PBEsol with spin–orbit coupling gives LaOsGe3 (space group I4mm) a resistivity ρ at 300 K of 33 μΩ-cm. r2SCAN+rVV10 gives a dilute Mn solute in elemental bismuth-II (remark: it replaces Bi) a heat of solution ΔH_sol from the pure element of 0.68 eV, a relaxation volume ΔV_rel of -11.2 Å³ per solute atom and a magnetic moment of the solute atom of 4.3 μ_B. r²SCAN predicts that petedunnite (CaZnSi2O6) has a Raman shift Δν̃ of the most intense peak of 1009 cm^-1, a percentage of the total Raman spectral area in the strongest line of 27, a scattering efficiency of the strongest Raman line of 31 ×10⁻⁹ per cm per sr, a total Raman efficiency S_tot of 110 ×10⁻⁹ per cm per sr and a mean ε∞ of 3.06. r2SCAN+rVV10 predicts that glassy As–Te–Se (25 at.% As, 49 at.% Te and 26 at.% Se) (remark: a learned potential made the glass; this method failed its lab check; its conductivities tend to be low) has a κAF at 100 K of 0.126 W/mK, a κAF at 150 K of 0.130 W/mK, a κAF at 200 K of 0.132 W/mK, a κAF at 250 K of 0.133 W/mK, a κAF at 400 K of 0.134 W/mK and a κAF at 500 K of 0.134 W/mK.